DFT results

Calculations on La4CuIn3 (P4/mmm, no. 123) with r2SCAN yield an elastic constant C11 of 65.3 GPa, an elastic constant C12 of 36.5 GPa, an elastic constant C13 of 45.6 GPa, an elastic constant C33 of 64.1 GPa, an elastic constant C44 of 32.6 GPa and an elastic constant C66 of 32.8 GPa. Calculations on Li4Ho3TmS8 (R-3m, no. 166) with r2SCAN yield a density of states effective mass for electrons of 0.94 m₀, an effective DOS Nc (T = 300 K) of 2.3e+19 per cm³, an energy offset of the second conduction band from the first of 0.01 eV, an effective mass of holes of 0.96 m₀, a hole density-of-states effective mass of 2.8 m₀ and a valence band effective density of states Nv at 300 K of 1.2e+20 per cm³.